## rhombohedral TiOsO3 (space group R-3), N_O
the study of a defect (r²SCAN+rVV10, against HSE06's band edges) results
defect's formation energy in mid-gap, under the growth that favours it: 1.82 eV

## SrAsH (space group R3m)
HSE06 results
computed least direct gap: 2.43 eV
computed band gap with spin-orbit coupling: 1.22 eV
computed least direct gap with spin-orbit coupling: 2.35 eV

## tetragonal YSn2Bi (space group P4/mmm)
r²SCAN+rVV10 results
absorption of a small sphere in water (400 to 700 nm): 11 μm²/μm³
absorption of a small sphere in water (700 to 1350 nm): 2.6 μm²/μm³

## Si2N2O (space group Cmc21), vacancy of N next to interstitial H
r²SCAN results
remark: v_N–H_i(0) can rearrange into a lower defect; v_N–H_i can rearrange into a lower defect
metastable transition level above valence band (+1/0): 0.53 eV
metastable transition level above valence band (0/-1): 4.73 eV

## orthorhombic VFeCoRu (space group Pmmm)
r²SCAN results
states at the Fermi level: 0.62 per eV per atom

## LaCu3Ru4O12 (space group Im-3)
r²SCAN results
mean spins with what they induce (Cu): 0.54 μB
mean spins with what they induce (Ru): 1.4 μB

## tetragonal ordered PbZr0.5Ti0.5O3 (space group P4mm)
r²SCAN results
elastic constant (C11): 253 GPa
elastic constant (C12): 75.2 GPa
elastic constant (C13): 82.0 GPa
elastic constant (C33): 97.6 GPa
elastic constant (C44): 35.0 GPa
elastic constant (C66): 73.7 GPa

## titanium monosilicide (210) on an AlGaN2(010) [wurtzite (10-10)] substrate
r²SCAN+rVV10 results
remark: this method failed a lab check: work of separation
work of separation: 2.11 J/m²